{"formula": "Cu5Pd7La", "sg": "Imm2, #44", "xc": "DFT-r2SCAN", "ρλ product along the least favorable axis [×10⁻¹⁶ Ω m²]": 23.4}
{"formula": "diamond (carbon)", "case": "r2SCAN-optimized structure", "experiment": "band gap 5.45 eV (diamond, 298 K)", "xc": "CAM-B3LYP", "calculated electronic band gap [eV]": 8.66}
{"formula": "thallic bromide", "sg": "R-3, #148", "xc": "r2SCAN+rVV10", "calculated electronic band gap [eV]": 1.83}
{"formula": "ZnBa2AsN", "sg": "P2_1/m, #11", "case": "(1 0 0)-oriented surface, BaN termination above Ba", "xc": "r2SCAN+rVV10", "direction-averaged surface stress (tensile positive) [N/m]": 1.3}
{"formula": "spinel tritin tetranitride", "sg": "Fd-3m, #227", "case": "Si at the N position (Si_N)", "xc": "r2SCAN with HSE06 band edges", "remark": "further charges may be stable", "charge-state transition level (+3/+2) referenced to the VBM [eV]": 1.57, "charge-state transition level (+3/+2) under the CBM [eV]": 0.07, "charge-state transition level (+2/+1) referenced to the VBM [eV]": 1.60, "charge-state transition level (+2/+1) under the CBM [eV]": 0.03, "charge-state transition level (+1/0) under the CBM [eV]": 0.01}
{"formula": "MoSc2B6", "sg": "P6/mmm, #191", "xc": "DFT-r2SCAN", "⟨ε2^inter⟩ (800–2500 nm)": 33}
{"formula": "Tl3ScSi2Te6", "sg": "P-31c", "case": "temperature: 600, bands: hse06, carriers: electrons, doping: 19", "xc": "perturbation theory (r2SCAN)", "ε∞ used in AMSET": 9.7}
{"formula": "AlPtHfLi", "sg": "F-43m, #216", "xc": "DFT-PBEsol", "effective mass of electrons [m_e]": 1.64}
{"formula": "hexagonal CdSe(10-10)/trigonal Ge2Sb2Te5(0001) junction", "xc": "r2SCAN+rVV10 with HSE06 band edges", "band offset VBM(CdSe) − VBM(Ge2Sb2Te5) [eV]": -0.90, "band offset CBM(CdSe) − CBM(Ge2Sb2Te5) [eV]": 0.23}
{"formula": "TaCr2Tl2Se6", "sg": "C2/m, #12", "xc": "r2SCAN+rVV10", "magnetic moment per atom [μ_B/atom]": 0.64}
{"formula": "PbGeSTe", "sg": "Cm", "xc": "DFT-r2SCAN", "average volume per atom [Å³/atom]": 28.2}
{"formula": "BiSiF7", "sg": "P2_1, #4", "xc": "DFT-r2SCAN", "F_vib including zero-point energy at 50 K [meV/atom]": 61, "F_vib including zero-point energy at 100 K [meV/atom]": 59, "F_vib including zero-point energy at 200 K [meV/atom]": 47, "F_vib including zero-point energy at 298 K [meV/atom]": 27, "F_vib including zero-point energy at 600 K [meV/atom]": -70, "F_vib including zero-point energy at 1000 K [meV/atom]": -255}
{"formula": "CuLaCa2Ba", "sg": "P4/mmm, #123", "xc": "DFT-r2SCAN", "average volume per atom [Å³/atom]": 39.6}
{"formula": "BaSi7P10", "sg": "P1, #1", "xc": "WC", "remark": "doubtful: it includes the strain energy of another functional's geometry", "formation energy from the elements [eV atom⁻¹]": -0.31}
{"formula": "Np2RbF11", "sg": "Ibam, #72", "xc": "DFT-r2SCAN", "calculated direct band gap [eV]": 1.31, "calculated Eg (with SOC) [eV]": 1.17}
{"formula": "ordered CdTe0.25Se0.25S0.5", "sg": "I-42m, #121", "xc": "HSE06 with spin–orbit coupling", "900 K thermoelectric power (TEP) without doping [uV/K]": -582}
{"formula": "Li3MgAl2", "sg": "I41/amd", "xc": "r2SCAN+rVV10", "mass density [g cm⁻³]": 1.59, "decomposition energy (negative if stable) [meV/atom]": 10, "cohesive energy per atom [eV atom⁻¹]": 2.51, "DOS(EF) [per eV per atom]": 0.19}
{"formula": "C7H5P", "sg": "Pc", "xc": "r2SCAN+D3(BJ)", "remark": "doubtful", "mh* (harmonic average over directions) [m_e]": 2.626}
{"formula": "Pt5As2", "sg": "C2/c, #15", "xc": "DFT-r2SCAN", "C_abs/V of a small sphere in water (400–700 nm) [μm²/μm³]": 14, "C_abs/V of a small sphere in water (700–1350 nm) [μm²/μm³]": 4.4}
{"formula": "CuRh2Ni", "sg": "P4mm, #99", "xc": "DFT-r2SCAN", "magnetic moment per atom [μ_B/atom]": 0.32}
{"formula": "C16H20CuMo6N6O22", "sg": "P-1, #2", "xc": "r2SCAN+rVV10", "energy per unit area required to peel a layer from the bulk [meV Å⁻²]": 37.2, "exfoliation energy per atom [meV/atom]": 41, "exfoliation energy of the unrelaxed monolayer [meV Å⁻²]": 44.8, "ionisation energy of the monolayer [eV]": 4.37}
{"formula": "Heusler FeCo2Ge", "xc": "PBEsol+DMFT at 600 K with a fixed double counting, paramagnetic", "PM-state E_gap (DMFT) [eV]": 0.0, "max. local √⟨m_z²⟩ (DMFT) [μ_B]": 2.76, "largest dynamically screened local magnetic moment along a single axis in the paramagnetic phase (DMFT) [μ_B]": 2.57}
{"formula": "AlZn2Cr", "sg": "P4/mmm, #123", "xc": "DFT-r2SCAN", "n(Cr 3d) per atom summed over filled states": 5.4, "occupied Cr 3d band centre relative to EF [eV]": -2.07, "n(Zn 3d) per atom summed over filled states": 9.9, "occupied Zn 3d band centre relative to EF [eV]": -7.86, "n(Al 3p) per atom summed over filled states": 3.0, "occupied Al 3p band centre relative to EF [eV]": -3.98}
{"formula": "FeMg14CaO16", "sg": "P4/mmm, #123", "xc": "r2SCAN+U", "effective mass of electrons [m_e]": 43.00}
{"formula": "AlNiPtLa", "sg": "R3m, #160", "xc": "HISS+SOC", "average volume per atom [Å³/atom]": 19.7}
{"formula": "Sn8CuSrBa6O24", "sg": "Amm2, #38", "case": "element: Cu", "xc": "harmonic phonons (r2SCAN, with PBEsol+U's Born charges)", "minimum optical phonon frequency at q = 0 (r2SCAN, imaginary given as negative) [cm⁻¹]": 77, "highest zone-centre mode frequency from r²SCAN, neglecting LO–TO splitting [cm⁻¹]": 754, "r2SCAN minimum phonon frequency ω_min over cell-doubling modes (< 0 if imaginary) [cm⁻¹]": 45, "wavenumber of the largest imaginary mode at the r²SCAN level (written as negative, 0 if absent) [cm⁻¹]": 0, "maximum phonon wavenumber at the r2SCAN level [cm⁻¹]": 760, "average phonon frequency ⟨ω⟩ calculated with r2SCAN [cm⁻¹]": 301}
{"formula": "cubic FeVSb", "xc": "DFT-r2SCAN", "plasma frequency [eV]": 1.50, "RMS Fermi velocity [×10⁵ m/s]": 2.64, "product of electrical resistivity ρ and carrier mean free path λ [×10⁻¹⁶ Ω m²]": 62.9, "spin polarisation of the current [%]": 100}
{"formula": "LuCmV2O8", "sg": "I-4m2, #119", "xc": "r2SCAN shifted to the HSE06 gap", "static index of refraction (electronic only)": 2.06, "ε_inf": 4.26, "RI at 589 nm": 2.12, "birefringence Δn at long wavelengths": 0.146, "birefringence at 589 nm": 0.156, "Abbe number (νd)": 29}
{"formula": "In3Ni5Ge2", "sg": "Cmcm, #63", "xc": "DFT-r2SCAN", "Ni 3d contribution to N(EF) in states per eV per Ni atom": 0.49, "In 5s contribution to N(EF) in states per eV per In atom": 0.044, "In 5p contribution to N(EF) in states per eV per In atom": 0.20, "Ge 4s contribution to N(EF) in states per eV per Ge atom": 0.044, "Ge 4p contribution to N(EF) in states per eV per Ge atom": 0.24}
{"formula": "amorphous Si-H-N (35 at.% H and 19 at.% N, balance Si, 1.956 g/cc)", "xc": "DFT-r2SCAN", "remark": "a learned potential made the glass", "εs": 7.580}
{"formula": "In2SiF8", "sg": "C2/m, #12", "xc": "DFT-HSE06", "calculated electronic band gap [eV]": 3.23}
{"formula": "ordered Rb0.5Na0.5MgP", "sg": "P4mm, #99", "xc": "r2SCAN+rVV10", "shortest Mg–P bond length [Å]": 2.59, "shortest Na–P bond length [Å]": 3.23, "shortest Rb–P bond length [Å]": 3.37}